Formula; Space group; Functional; Result
Cd4BeS5; I-4; r2SCANh; "volume of the conventional unit cell 451.2 Å³; number of formula units Z 2; volume per atom 22.56 Å³"
SnSi3; R3m; GFN1-xTB (tight binding); "volume of the conventional unit cell (hexagonal axes) 289.5 Å³; number of formula units Z 3; volume per atom 24.12 Å³"
Mo2CoIr5; Amm2; r²SCAN; "volume of the conventional unit cell 224.8 Å³; number of formula units Z 2"
K8Pb3HgCl16; C2/m; r2SCAN+rVV10; "volume of the conventional unit cell (Z = 2) 1679 Å³; volume per atom 29.98 Å³"
Lu3Pd4; I4/mmm; r2SCAN+rVV10; "volume of the conventional unit cell 263.5 Å³; number of formula units Z 2"
Mn2BiSbSe4I2; Cm; MACE-MPA-0 (machine-learned potential); "volume of the conventional unit cell 566.9 Å³; number of formula units Z 2"
YZrNi4Al2; P-6m2; r²SCAN; "volume of the conventional unit cell (Z = 1) 123.2 Å³; volume per atom 15.40 Å³"
Pd3Au2; P21/m; r²SCAN; "volume of the conventional unit cell (Z = 2) 160.2 Å³; volume per atom 16.02 Å³"
CoPdNi2; R3m; PET-OMat-S (machine-learned potential); "volume of the conventional unit cell (hexagonal axes) 145.4 Å³; number of atoms in the cell 12"
In2AuSb3; Imm2; r²SCAN; volume of the conventional unit cell (12 atoms) 396.0 Å³
La2YNbO7; Ama2; LDA; "volume of the conventional unit cell 599.6 Å³; number of atoms in the cell 44"
Lu3GaC; Pm-3m; HSE03; "volume of the conventional unit cell 105.4 Å³; number of atoms in the cell 5"